Computed values

Within r²SCAN, B2 Ca7 in P4/mmm is found to have a V/N of 35 A^3/atom.
Sc6Pd7Al16 in Fm-3m was studied in r²SCAN, where its rigidity modulus equals 68.6 GPa, its E-modulus equals 174 GPa, its Poisson's coefficient ν equals 0.26, its crystallographic density Dx equals 5.03 g cm⁻³, its K equals 123 GPa and its elastic anisotropy index Aᵁ equals 0.22.
Nb1 O8 V3 in Cm was studied in r2SCAN+U and HSE06 (remark: signs depend on the cell's orientation), where its piezoelectric matrix element d31 (strain-charge form) equals -1.7 pC/N, its piezoelectric matrix element d32 (strain-charge form) equals -0.3 pC/N, its piezoelectric matrix element d33 (strain-charge form) equals 2.1 pC/N and its piezoelectric matrix element d35 (strain-charge form) equals -0.6 pC/N.
The Mo 3d core level of ordered MoSe0.5S1.5 in P3m1 (reference: molybdenum, in space group 229) was studied in r²SCAN, where its core-level binding energy referenced to the VBM equals 228.61 eV, its shift in binding energy equals 0.71 eV, its core-level shift excluding final-state screening equals 0.48 eV and its final-state contribution to the core-level shift equals 0.23 eV.
CaLaZn10 in Pmmm was studied in r²SCAN (remark: metallic, and in good metals electrons carry most of the heat), where its K/μ equals 1.67, its P-wave velocity VP equals 4.57 km/s, its S-wave velocity VS equals 2.64 km/s, its average elastic wave velocity vm equals 2.93 km/s, its θ_Debye equals 336 K and its amorphous limit of the lattice thermal conductivity equals 0.81 W/m·K.
C5H6N2O2 in Ibam was studied in r2SCAN+rVV10, where its closest H–N contact distance equals 1.04 Å, its closest C–H contact distance equals 1.08 Å, its closest C–O contact distance equals 1.23 Å and its closest C–N contact distance equals 1.36 Å.
A sheet of Mo1 S3 Te1 W1 in Cm (1-layer) was studied in PET-MAD-S 1.6+D3(BJ) (machine-learned potential), where its cleavage energy Ecl equals 0.5 J m⁻².
Within r2SCAN+rVV10, Pd13Te3(111) with a WSi2(110) overlayer is found to have a work of separation W_sep of 3.58 J m⁻², a shortest film–substrate distance of 2.33 Å and a contact potential Vc of -0.37 eV.